Computed values

| formula | symmetry | method | result |
|---|---|---|---|
| BiCa₃P | R-3c | r²SCAN+rVV10 shifted to the HSE06 gap | computed absorption threshold measured from the band-gap energy 0.17 eV; direct absorption edge (α = 10 μm⁻¹) 1.94 eV; linear absorption coefficient (direct transitions, 589 nm) 13 per μm; theoretical maximum power conversion efficiency of a 0.5 μm thick solar cell from direct absorption 27.9 % |
| Cs₂S₁₄Sn | P2₁/c | r²SCAN+rVV10 shifted to the HSE06 gap | computed absorption threshold measured from the band-gap energy 0.07 eV; direct absorption edge (α = 10 μm⁻¹) 3.02 eV; linear absorption coefficient (direct transitions, 589 nm) 0.00 per μm; theoretical maximum power conversion efficiency of a 0.5 μm thick solar cell from direct absorption 12.4 % |
| BaCaTc2O8 | P-3m1 | r²SCAN shifted to the HSE06 gap | computed absorption threshold measured from the band-gap energy 0.07 eV; direct absorption edge (α = 10 μm⁻¹) 1.78 eV; theoretical maximum power conversion efficiency of a 0.5 μm thick solar cell from direct absorption 19.3 % |
| NaUBr4 | C2/m | r²SCAN+rVV10 shifted to the HSE06 gap | computed absorption threshold measured from the band-gap energy 0.02 eV; direct absorption edge (α = 10 μm⁻¹) 5.99 eV; linear absorption coefficient (direct transitions, 589 nm) 4.9 per μm; theoretical maximum power conversion efficiency of a 0.5 μm thick solar cell from direct absorption 20.0 % |